Simulation summary

We ran DFT-PBE on Sc2GaAlO6 (R3) and found that its cell volume (hexagonal axes) is 315.3 Å³, its number of formula units Z is 3 and its volume per atom is 10.51 Å³.

We ran DFT-PBE on TaNbP2 (P3m1) and found that its unit-cell volume (4 atoms) is 78.22 Å³.

When Pt4Cd (R-3m) is calculated with PET-OMAD-S (machine-learned potential), the volume of the unit cell (hexagonal axes, Z = 3) is 233.9 Å³ and the volume per atom is 15.59 Å³.

We ran PET-MAD-S 1.6 (machine-learned potential) on YAu2Ga2 (I4/mmm) and found that its conventional cell volume (Z = 2) is 195.7 Å³.

When Co4I3Br9 (P1) is calculated with r2SCAN+rVV10, the conventional cell volume is 472.8 Å³ and the number of formula units Z is 1.

We ran DFT-PBEsol on MnFe2Ni3 (C2/m) and found that its unit cell volume (12 atoms) is 127.4 Å³ and its volume per atom is 10.62 Å³.

We ran DFT-PBEsol on Ir2PbGe (P-6m2) and found that its unit cell volume (Z = 1) is 73.60 Å³ and its volume per atom is 18.40 Å³.

We ran HSEsol on Cu3SbSe4 (I-42m) and found that its volume of the conventional unit cell is 352.6 Å³ and its number of formula units Z is 2.